formula & symmetry & method & energy above the ground-state hull [meV per atom] & cohesive energy [eV/atom] & DOS(E$_{F}$) [per eV per atom] & bare Sommerfeld coefficient [mJ/(mol K²)] & mass per unit volume [g cm⁻³] \\
\hline
Sc$_{4}$RhAl$_{12}$ & Im-3m & r2SCAN meta-GGA & 44 & 4.35 & 0.31 & 12.6 & 3.45 \\
Sr$_{4}$Ag$_{5}$Zn$_{2}$ & P2/m & r2SCAN meta-GGA & 52 & 2.45 & 0.47 & 12.2 & 5.73 \\